DFT results

| formula | space group | theory | result |
|---|---|---|---|
| zeta′-Au5Sn | - | PBE | cell volume V (hexagonal axes) 340.1 Å³; number of atoms in the cell 18 |
| tetragonal Rb3MnO4 | I-42m | PBEsol | volume of the unit cell (16 atoms) 326.1 Å³ |
| rock-salt MgSe | Fm-3m | r2SCAN | volume of the conventional unit cell 163.9 Å³; number of atoms in the cell 8 |
| Cd3AsTe2 | Cmc21 | r²SCAN+rVV10 | cell volume (Z = 4) 767.3 Å³ |
| orthorhombic CoOsBe4 | Imm2 | r2SCAN | volume of the conventional unit cell (36 atoms) 328.7 Å³ |
| orthorhombic RbAu | Pnma | r2SCAN | conventional cell volume 287.7 Å³; number of atoms in the cell 8; volume per atom 35.96 Å³ |
| K2CaPbO4 | P2/m | SevenNet-l3i5 (machine-learned potential) | unit-cell volume (8 atoms) 130.9 Å³; volume per atom 16.36 Å³ |
| tetragonal NbRu5Si4 | P4/mmm | r2SCAN | conventional cell volume 130.1 Å³; number of atoms in the cell 10 |
| triclinic EuAg15CdIn15Se16S16 | P1 | r²SCAN+rVV10 | cell volume V 1668 Å³; number of formula units Z 1 |
| tetragonal ZnSc2GeN4 | I-42m | PBEsol | conventional cell volume 205.2 Å³; number of formula units Z 2 |
| tetragonal LaSc2In3 | P4/mmm | r²SCAN+SOC | unit cell volume (Z = 1) 150.0 Å³ |
| tetragonal La2CuBi4 | P-4m2 | r²SCAN+rVV10 | unit cell volume 207.1 Å³; number of formula units Z 1; volume per atom 29.59 Å³ |